Computed values

Within r2SCAN+rVV10, Ta3WSe2S6 [No. 44] is found to have an enthalpy of formation of -1.05 eV atom⁻¹.